| crystal | symmetry | functional | splitting of the top two valence bands [eV] |
|---|---|---|---|
| Tb2OSeF2 | P63/m, hexagonal | r2SCAN meta-GGA | 0.00 |
| RbHg2I | Cmcm, orthorhombic | r2SCAN+rVV10 | 0.00 |